Computed values

tetragonal As4 Cd1 Ge2 Zn1 (space group I4̄, #82) by r²SCAN => magnetic moment per atom 0.0 Bohr magnetons per atom